Computed values

Cu₃PSe₄ (010) grown on BaMg₂P₂ (0001); r²SCAN+rVV10; work of separation per unit area: 0.776 J/m²; shortest nearest-neighbor distance across the interface: 2.13 angstrom; interfacial dipole energy: 0.809 eV